Calculations on HfTi2Te4 (C2/m) with r²SCAN+rVV10 yield a stiffness matrix element C46 of 6.2 GPa. With r²SCAN, we obtain for YIrB4 (Cmmm) a stiffness matrix element C44 of 179 GPa, a stiffness matrix element C55 of 79.6 GPa and a stiffness matrix element C66 of 188 GPa. With r²SCAN, we obtain for Pd4Pt2Au3 (C2/m) a stiffness matrix element C11 of 223 GPa, a stiffness matrix element C12 of 180 GPa, a stiffness matrix element C13 of 170 GPa, a stiffness matrix element C22 of 221 GPa, a stiffness matrix element C23 of 176 GPa and a stiffness matrix element C33 of 224 GPa. With r²SCAN, we obtain for Ti3Ga5 (Pmmm) a stiffness matrix element C11 of 212 GPa, a stiffness matrix element C12 of 78.1 GPa, a stiffness matrix element C13 of 77.6 GPa, a stiffness matrix element C22 of 205 GPa, a stiffness matrix element C23 of 68.0 GPa and a stiffness matrix element C33 of 196 GPa. Calculations on MgInGaS4 (I-4) with r²SCAN yield a stiffness matrix element C16 of 3.2 GPa. With r²SCAN, we obtain for β-rubidium oxalate a stiffness matrix element C44 of 5.8 GPa, a stiffness matrix element C55 of 4.3 GPa and a stiffness matrix element C66 of 21.3 GPa. Calculations on AgNb2Te4 (Pm) with r²SCAN+rVV10 yield a stiffness matrix element C44 of 19.4 GPa, a stiffness matrix element C55 of 13.8 GPa, a stiffness matrix element C66 of 40.8 GPa, a stiffness matrix element C15 of -1.3 GPa, a stiffness matrix element C25 of -4.9 GPa and a stiffness matrix element C35 of -6.6 GPa. Calculations on Y2Co3Ru3B4 (P2/m) with r²SCAN yield a stiffness matrix element C44 of 125 GPa, a stiffness matrix element C55 of 110 GPa, a stiffness matrix element C66 of 114 GPa, a stiffness matrix element C15 of 6.2 GPa, a stiffness matrix element C25 of 1.4 GPa and a stiffness matrix element C35 of 1.9 GPa.